Computed values

formula & symmetry & functional & result \\
\hline
Cu₂Pt₄Rh₃ & C2/m, #12 & r²SCAN & average Bader charge of Rh 0.12 e; average Bader charge of Pt -0.29 e; average Bader charge of Cu 0.38 e \\
Cr₂P & Pnma, #62 & r²SCAN & average Bader charge of Cr 0.74 e; average Bader charge of P -1.47 e \\
V4CuAlC2 & P-6m2 & r²SCAN & average Bader charge of V 1.14 e; average Bader charge of Cu -0.67 e; average Bader charge of Al -0.32 e; average Bader charge of C -1.78 e \\
Pt₈NiFe₂ & C2/m, #12 & r²SCAN & average Bader charge of Fe 0.97 e; average Bader charge of Ni 0.51 e; average Bader charge of Pt -0.31 e \\
YMg2Ir & Cmcm & r²SCAN & average Bader charge of Y 1.52 e; average Bader charge of Mg 1.22 e; average Bader charge of Ir -3.95 e \\
Zn₅Au₃Ca₂ & P4̄m2, #115 & r²SCAN & average Bader charge of Ca 1.44 e; average Bader charge of Au -0.81 e; average Bader charge of Zn -0.09 e \\
Pt₉CrV₂ & P4/mmm, #123 & r²SCAN & average Bader charge of V 1.42 e; average Bader charge of Cr 1.15 e; average Bader charge of Pt -0.44 e \\
RhRuSi₂ & Cm, #8 & r²SCAN & average Bader charge of Ru -0.73 e; average Bader charge of Rh -0.82 e; average Bader charge of Si 0.77 e \\
PdRh₂CaC & P4/mmm, #123 & r²SCAN & average Bader charge of Ca 1.34 e; average Bader charge of Rh -0.18 e; average Bader charge of Pd -0.20 e; average Bader charge of C -0.79 e \\
RuNi₄Co & C2/m, #12 & r²SCAN & average Bader charge of Co 0.23 e; average Bader charge of Ni -0.03 e; average Bader charge of Ru -0.12 e \\
Cu₂PdRhSc₄ & R3̄m, #166 & r²SCAN & average Bader charge of Sc 1.54 e; average Bader charge of Rh -2.05 e; average Bader charge of Pd -1.82 e; average Bader charge of Cu -1.15 e \\
CuAgAl & I4mm & r²SCAN & average Bader charge of Cu -0.70 e; average Bader charge of Ag -0.74 e; average Bader charge of Al 1.44 e \\